Simulation summary

We ran rev-vdW-DF2 on CuGaO2 (Cmc2_1, #36) and found that its cell volume (16 atoms) is 187.5 Å³. When LiAgC2 (P-6m2, #187) is calculated with DFT-PBEsol, the cell volume is 64.28 Å³ and the number of formula units Z is 1. When WFeCo2H (P4/mmm) is calculated with DFT-r2SCAN, the cell volume is 47.45 Å³ and the number of formula units Z is 1. We ran PET-OMat-S (machine-learned potential) on Pb3SnSe2Te2 (Cm, #8) and found that its cell volume (16 atoms) is 515.8 Å³. When TiSiOF6 (P2_1/c, #14) is calculated with r²SCAN+rVV10, the cell volume (Z = 4) is 418.3 Å³ and the volume per atom is 11.62 Å³. We ran r²SCAN+rVV10 on Ag2GaBS4 (I-4, #82) and found that its cell volume is 296.5 Å³, its number of atoms in the cell is 16 and its volume per atom is 18.53 Å³. We ran PET-OMAD-S (machine-learned potential) on Cd2ZnS2Te (P3m1) and found that its cell volume (Z = 1) is 154.3 Å³. When VMn2Si (Fm-3m) is calculated with DFT-PBEsol, the cell volume (16 atoms) is 175.7 Å³ and the volume per atom is 10.98 Å³. When KCO2H (Cmcm) is calculated with vdW-DF-cx, the cell volume (Z = 4) is 278.0 Å³ and the volume per atom is 13.90 Å³. We ran PET-MAD-S 1.6 (machine-learned potential) on RhWO2S2 (Cmmm, #65) and found that its cell volume (12 atoms) is 170.0 Å³ and its volume per atom is 14.17 Å³. We ran DFT-r2SCAN on Sr3YB24 (Pmmm) and found that its cell volume (28 atoms) is 287.8 Å³. When NaLiCuSb (F-43m) is calculated with DFT-HSE06, the cell volume is 287.5 Å³, the number of formula units Z is 4 and the volume per atom is 17.97 Å³.